Simulation summary

Fe3 Ni1 Pd1 Pt1 in Pm, No. 6 | EAM (force field) | volume of the unit cell (Z = 1): 74.38 Å³
Pd6 Pt1 in C2/m, No. 12 | GFN1-xTB (tight binding) | volume of the conventional unit cell (14 atoms): 224.7 Å³
Pt1 Rh1 in P4/mmm, No. 123 | GGA-PBEsol | volume of the unit cell (2 atoms): 28.48 Å³ | volume per atom: 14.24 Å³
C2 Hf3 N1 in I4/mmm, No. 139 | r²SCAN+rVV10+SOC | cell volume (Z = 2): 145.1 Å³
Co2 Pd1 Pt1 in P4/mmm, No. 123 | EAM (force field) | cell volume V (Z = 1): 51.84 Å³
Ga4As3Sb in R3m | GFN1-xTB (tight binding) | unit-cell volume (hexagonal axes): 607.4 Å³ | number of atoms in the cell: 24 | volume per atom: 25.31 Å³
Ge2 Ni1 V1 Zr2 in P-4m2, No. 115 | GGA-PBEsol | unit-cell volume: 96.51 Å³ | number of atoms in the cell: 6
Cu2 Sn2 Sr1 in C2/m, No. 12 | r2SCAN meta-GGA | unit cell volume (Z = 2): 223.4 Å³
ZnTe in P6222 | PET-MAD-S 1.6+D3(BJ) (machine-learned potential) | volume of the conventional unit cell: 152.6 Å³ | number of formula units Z: 3
P4 Rh7 Sc3 in C2/m, No. 12 | r2SCAN meta-GGA | volume of the unit cell (28 atoms): 409.9 Å³
O6 Pd1 Pt1 Sr2 in P312, No. 149 | rMS-RPBEl | cell volume V: 159.3 Å³ | number of formula units Z: 1
O24 Pb1 Sr8 Zn15 in Pmm2, No. 25 | HSE06 hybrid DFT | unit-cell volume (48 atoms): 612.5 Å³ | volume per atom: 12.76 Å³
Co1 Lu6 O24 V5 in Imm2, No. 44 | r²SCAN+U | unit cell volume (Z = 2): 936.7 Å³
InB3Sb4 in Pmm2 | GGA-PBE | unit-cell volume: 175.8 Å³ | number of formula units Z: 1
Na2 Rb1 in Imma, No. 74 | GGA-PBEsol | unit cell volume: 626.2 Å³ | number of atoms in the cell: 12
Al1 Ga1 La2 O6 in R-3, No. 148 | PET-OMat-S (machine-learned potential) | volume of the unit cell (hexagonal axes): 349.9 Å³ | number of formula units Z: 3
Pd2Ge in P63/mmc | GGA-PBE | cell volume (Z = 2): 93.21 Å³ | volume per atom: 15.54 Å³
Mo1 S3 Se1 W1 in P3m1, No. 156 | vdW-DF | unit cell volume: 123.7 Å³ | number of atoms in the cell: 6 | volume per atom: 20.62 Å³
In4GaAlP2As4 in P1 | DFT-LDA | unit-cell volume: 296.7 Å³ | number of formula units Z: 1
ZrTiPd2Si4 in Pm | GGA-PBEsol | unit cell volume (8 atoms): 121.7 Å³
C2 Pb1 Si1 in P63mc, No. 186 | GGA-PBE | cell volume V: 114.8 Å³ | number of formula units Z: 2
Ge2BiSbSe5 in Cm | MS-B86bl | cell volume: 487.7 Å³ | number of atoms in the cell: 18
AgInAsCl in I212121 | optB88-vdW | unit cell volume (16 atoms): 457.8 Å³
ordered CrSn1.5Ge0.5 in Amm2, No. 38 | GGA-PBEsol (remark: doubtful: it relaxed to a cell whose proportions differ from the given one's by over 8%) | volume of the conventional unit cell (12 atoms): 205.8 Å³